DFT-r2SCAN run on Be2CuGaSe4 (space group No. 121) finished: vibrational free energy (50 K) = 43 meV/atom, vibrational free energy (100 K) = 40 meV/atom, vibrational free energy (200 K) = 24 meV/atom, vibrational free energy (298 K) = -1 meV/atom, vibrational free energy (600 K) = -118 meV/atom, vibrational free energy (1000 K) = -331 meV/atom
HSE06 on a learned potential's paths run on palladium nitrate (space group No. 14), palladium vacancy diffusion, ion charge: 2, path: the easiest finished: migration barrier = 1.50 eV
r2SCAN+rVV10 with HSE06 band edges run on SnSe2/PdS2 heterobilayer finished: electron barrier from the lower sheet into the upper = -1.03 eV
DFT-r2SCAN run on CuGaHg2S4 (space group No. 82), calculated at 300 K finished: lattice thermal conductivity within one 100 nm grain (a) = 0.70 W/(m K), lattice thermal conductivity within one 100 nm grain (b) = 0.70 W/(m K), lattice thermal conductivity within one 100 nm grain (c) = 0.57 W/(m K)
DFT-HSE06 run on F6Na4O2 (space group No. 2) finished: computed least direct gap = 1.51 eV, computed band gap with spin-orbit coupling = 1.43 eV
r2SCAN+rVV10 run on Ag2Cl6PbSr (space group No. 148) finished: electrons per atom (filled shells, Ag 4d) = 9.9, band centre from the valence band top (filled shells, Ag 4d) = -1.66 eV, electrons per atom (filled shells, Pb 6s) = 2.0, band centre from the valence band top (filled shells, Pb 6s) = -6.39 eV, electrons per atom (filled shells, Pb 6p) = 1.2, electrons per atom (filled shells, Cl 3p) = 5.6
r2SCAN shifted to the HSE06 gap run on CuH3Na2 (space group No. 64) finished: onset of direct absorption at 1 per μm = 4.13 eV, computed onset above band gap = 0.48 eV, onset of direct absorption at 10 per μm = 4.34 eV, direct absorption at 589 nm = 0.00 per μm, efficiency of an ideal solar cell 0.5 μm thick by direct absorption = 0.0 %
revTPSS run on Cu2Si2Zn (space group No. 12) finished: computed band gap = 0.00 eV
DFT-PBEsol run on AlLu2NbO7 (space group No. 8), neutral vacant oxygen site (Va_O) (site 2 of 5), vs. pure elements, 33 atoms/cell finished: defect formation energy = 6.35 eV
r2SCAN with HSE06 band edges run on NiB contact to AlN(0001) (remark: this method failed its lab check) finished: electron barrier = 3.15 eV, hole barrier = 2.46 eV
r2SCAN+U run on Ni2(SeO3)F2 (space group Pnma) finished: energy above hull = 0.0 meV/atom, density = 5.03 g/cm³
DFT-r2SCAN run on As7BiGa8 (space group No. 216) finished: electron density of states mass = 0.028 m_e, effective density of conduction states at 300 K = 1.2e+17 per cm³, distance to the next conduction band = 0.53 eV, hole mass = 0.34 m_e, hole density of states mass = 1.0 m_e, effective density of valence states at 300 K = 2.7e+19 per cm³
DFT-r2SCAN run on Bi2NiO6 (001) surface (space group No. 136), terminated by half a layer of NiO2 over BiO2 finished: tensile surface stress averaged over directions = -0.8 N/m
r2SCAN+rVV10 run on Pb9TiO11 (space group P4) finished: shear modulus = 19.6 GPa, Young's modulus = 49.4 GPa, Poisson ratio = 0.26, density = 9.11 g/cm³, hydrostatic bulk modulus = 16.8 GPa, universal anisotropy index = 11
r2SCAN+rVV10 run on CoAl(110) bonded to rock salt-type TaC(001) finished: work of separation = 2.85 J/m², work of adhesion (at most twice the metal's surface energy) = 2.85 J/m², contact angle = 86 degrees, spacing = 2.04 Å
r2SCAN+U run on AgCuPtO4 (space group Imma) finished: site moments (Ag) = -0.16 μB, site moments (Cu) = 0.54 μB, site moments (Pt) = -0.14 μB
DFT-r2SCAN run on GaIn2Sr2 (space group No. 12) finished: mean interband ε2 from 800 to 2500 nm = 21
DFT-r2SCAN run on FeMg2P2Ru (space group No. 72) finished: largest spin moment within a sphere = 1.53 μB
DFT-r2SCAN run on Ba2Co5P4 (space group C2/m) finished: mean Bader basin volume (Ba) = 25.1 Å³, mean Bader basin volume (Co) = 11.5 Å³, mean Bader basin volume (P) = 18.8 Å³
r2SCAN with HSE06 band edges run on Cu2CdSiSe3S (space group Cm), N on Se's site, site 4b at 0.13 0.22 0.75 (remark: further charges may be stable) finished: transition level above valence band (0/-1) = 0.43 eV, transition level below conduction band (0/-1) = 1.24 eV
DFT-r2SCAN run on H4MgN12P6 (space group No. 64) finished: strongest Raman line = 3382 cm-1, strongest Raman line percent of area = 21, strongest Raman line efficiency = 110 ×10⁻⁹ per cm per sr, total Raman efficiency = 550 ×10⁻⁹ per cm per sr, mean electronic permittivity = 3.81
DFT-r2SCAN run on Hf3Zr3MnSb2 (space group P-62m) finished: field gradient Vzz (Hf) = -3.84 ×10²¹ V/m², field gradient's asymmetry (Hf) = 0.20, quadrupole coupling size (Hf) = 313 MHz, highest NQR line (Hf) = 66.8 MHz, field gradient Vzz (Zr) = -6.63 ×10²¹ V/m², field gradient's asymmetry (Zr) = 0.63
DFT-r2SCAN run on ZB indium phosphide, carbon–carbon defect pair (C_P–C_P) finished: lowest energy found relative to the nearest pair (charge -2, 5.91 Å apart) = -0.14 eV
the study of a defect in DD-RSH-CAM (with r2SCAN+rVV10's lattice and size correction) run on GeSSe (space group No. 14), chlorine-for-sulfur substitution (Cl_S) finished: defect's donor level by DD-RSH-CAM, below the conduction-band bottom = 1.31 eV, defect's acceptor level by DD-RSH-CAM, above the valence-band top = 2.47 eV, defect's deepest level by DD-RSH-CAM, from the nearer band edge = 1.31 eV
r2SCAN+U run on NiZrTeO6 (space group P-31c), at 300 K finished: frequency below which heat is carried in 100 nm grains (50%) = 89 cm-1, frequency below which heat is carried in 100 nm grains (90%) = 294 cm-1
DFT-r2SCAN run on SrPt2Cu3 (space group P6/mmm) finished: interband ε2 (0.5 eV) = 21, interband ε2 (0.75 eV) = 53, interband ε2 (1 eV) = 28, interband ε2 (1.25 eV) = 19, interband ε2 (1.5 eV) = 17, interband ε2 (2 eV) = 13
DFT-r2SCAN run on Mg3Ru2 (310) surface (space group No. 213) finished: surface energy = 1.49 J/m²
MACE-MPA-0 (machine-learned potential) run on Ca2Ni3CuSnSi (space group P3m1) finished: energy of formation = -0.37 eV per atom
r2SCAN with HSE06 band edges run on ordered In0.5Al0.5P (space group No. 115), oxygen-for-phosphorus substitution (O_P) (remark: further charges may be stable) finished: zero phonon line (hole capture at charge 0) = 1.15 eV, relaxation energy (hole capture at charge 0) = 0.64 eV, mean phonon energy (hole capture at charge 0) = 23 meV, lower bound on the Huang Rhys factor (hole capture at charge 0) = 27.9, classical barrier to nonradiative capture (hole capture at charge 0) = 0.10 eV, emission peak if radiative (hole capture at charge 0) = 0.51 eV
DFT-r2SCAN run on RaPt5Si12 (space group C2/m) finished: elongation of the equilibrium shape = 1.05, flatness of the equilibrium shape = 1.1, share of the equilibrium shape on its main form of face = 18 %, mean surface energy of the equilibrium shape = 1.09 J/m², formation energy of a 5 nm particle = -0.330 eV per atom, sphericity of the equilibrium shape = 0.95
DFT-r2SCAN run on BeCsF4Rb (space group No. 11) finished: nearest neighbours (Be–F) = 1.54 Å, nearest neighbours (Rb–F) = 2.79 Å, nearest neighbours (Cs–F) = 3.09 Å
DFT-HSE06 run on Sr2Ca3Bi2O2 (space group P-4m2) finished: highest zone-centre vibration of the computed cell = 429.4 cm⁻¹, energy of mixing from Sr5Bi2O2 and Ca5Bi2O2 in the P4/mmm structure = 9.824 meV/atom